First-principles data

formula  symmetry  theory  result
Na4Li5(BO3)3  C2/c  DFT (r2SCAN)  root-mean-square displacement of sodium atoms along a at 298 K 0.134 Å; r.m.s. amplitude of vibration of sodium parallel to the b axis at 298 K 0.122 Å; root-mean-square displacement of sodium along the c axis at 298 K 0.123 Å; root-mean-square displacement of lithium atoms along a at 298 K 0.107 Å; r.m.s. amplitude of vibration of lithium parallel to the b axis at 298 K 0.109 Å; root-mean-square displacement of lithium along the c axis at 298 K 0.114 Å
NaC2O2  P21/c  DFT (r2SCAN)  root-mean-square displacement of sodium atoms along a at 298 K 0.127 Å; r.m.s. amplitude of vibration of sodium parallel to the b axis at 298 K 0.143 Å; root-mean-square displacement of sodium along the c axis at 298 K 0.126 Å; root-mean-square displacement of carbon atoms along a at 298 K 0.111 Å; r.m.s. amplitude of vibration of carbon parallel to the b axis at 298 K 0.108 Å; root-mean-square displacement of carbon along the c axis at 298 K 0.107 Å
Ba2CoSi2O7  C2/c  r2SCAN+U  root-mean-square displacement of silicon atoms along a at 298 K 0.076 Å; r.m.s. amplitude of vibration of silicon parallel to the b axis at 298 K 0.076 Å; root-mean-square displacement of silicon along the c axis at 298 K 0.074 Å; root-mean-square displacement of oxygen atoms along a at 298 K 0.102 Å; r.m.s. amplitude of vibration of oxygen parallel to the b axis at 298 K 0.094 Å; root-mean-square displacement of oxygen along the c axis at 298 K 0.100 Å
Ba(N$_3$)$_2$  P2$_1$/m  DFT (r2SCAN)  root-mean-square displacement of barium atoms along a at 298 K 0.114 Å; r.m.s. amplitude of vibration of barium parallel to the b axis at 298 K 0.108 Å; root-mean-square displacement of barium along the c axis at 298 K 0.118 Å; root-mean-square displacement of nitrogen atoms along a at 298 K 0.145 Å; r.m.s. amplitude of vibration of nitrogen parallel to the b axis at 298 K 0.151 Å; root-mean-square displacement of nitrogen along the c axis at 298 K 0.137 Å
Ni$_3$B  Cmcm  DFT (r2SCAN)  root-mean-square displacement of nickel atoms along a at 298 K 0.078 Å; r.m.s. amplitude of vibration of nickel parallel to the b axis at 298 K 0.069 Å; root-mean-square displacement of nickel along the c axis at 298 K 0.066 Å; root-mean-square displacement of boron atoms along a at 298 K 0.071 Å; r.m.s. amplitude of vibration of boron parallel to the b axis at 298 K 0.097 Å; root-mean-square displacement of boron along the c axis at 298 K 0.091 Å
Sr$_2$Bi$_2$O$_2$Se$_3$  C2/m  DFT (r2SCAN)  root-mean-square displacement of oxygen atoms along a at 298 K 0.117 Å; r.m.s. amplitude of vibration of oxygen parallel to the b axis at 298 K 0.101 Å; root-mean-square displacement of oxygen along the c axis at 298 K 0.116 Å; root-mean-square displacement of selenium atoms along a at 298 K 0.122 Å; r.m.s. amplitude of vibration of selenium parallel to the b axis at 298 K 0.106 Å; root-mean-square displacement of selenium along the c axis at 298 K 0.156 Å
K$_2$Li$_{14}$Zr$_3$O$_{14}$  Immm  DFT (r2SCAN)  root-mean-square displacement of potassium atoms along a at 298 K 0.146 Å; r.m.s. amplitude of vibration of potassium parallel to the b axis at 298 K 0.181 Å; root-mean-square displacement of potassium along the c axis at 298 K 0.137 Å; root-mean-square displacement of lithium atoms along a at 298 K 0.095 Å; r.m.s. amplitude of vibration of lithium parallel to the b axis at 298 K 0.115 Å; root-mean-square displacement of lithium along the c axis at 298 K 0.106 Å
Cu$_2$HgGeTeSe$_3$  Cm  r2SCAN+rVV10  root-mean-square displacement of copper atoms along a at 298 K 0.137 Å; r.m.s. amplitude of vibration of copper parallel to the b axis at 298 K 0.138 Å; root-mean-square displacement of copper along the c axis at 298 K 0.144 Å; root-mean-square displacement of mercury atoms along a at 298 K 0.147 Å; r.m.s. amplitude of vibration of mercury parallel to the b axis at 298 K 0.169 Å; root-mean-square displacement of mercury along the c axis at 298 K 0.150 Å
BaSrCa$_2$Se$_4$  P2/m  r2SCAN+rVV10  root-mean-square displacement of calcium atoms along a at 298 K 0.103 Å; r.m.s. amplitude of vibration of calcium parallel to the b axis at 298 K 0.101 Å; root-mean-square displacement of calcium along the c axis at 298 K 0.098 Å; root-mean-square displacement of selenium atoms along a at 298 K 0.096 Å; r.m.s. amplitude of vibration of selenium parallel to the b axis at 298 K 0.095 Å; root-mean-square displacement of selenium along the c axis at 298 K 0.096 Å
PdGeO$_4$  C2/m  r2SCAN+rVV10  root-mean-square displacement of oxygen atoms along a at 298 K 0.089 Å; r.m.s. amplitude of vibration of oxygen parallel to the b axis at 298 K 0.067 Å; root-mean-square displacement of oxygen along the c axis at 298 K 0.067 Å
monoclinic TmNbO$_4$  -  DFT (r2SCAN)  root-mean-square displacement of thulium atoms along a at 298 K 0.065 Å; r.m.s. amplitude of vibration of thulium parallel to the b axis at 298 K 0.064 Å; root-mean-square displacement of thulium along the c axis at 298 K 0.066 Å; root-mean-square displacement of niobium atoms along a at 298 K 0.061 Å; r.m.s. amplitude of vibration of niobium parallel to the b axis at 298 K 0.067 Å; root-mean-square displacement of niobium along the c axis at 298 K 0.057 Å
NiRhAsO6  P-31c  r2SCAN+U  root-mean-square displacement of oxygen along the c axis at 298 K 0.073 Å; rms thermal displacement of O atoms normal to the c axis at 298 K 0.068 Å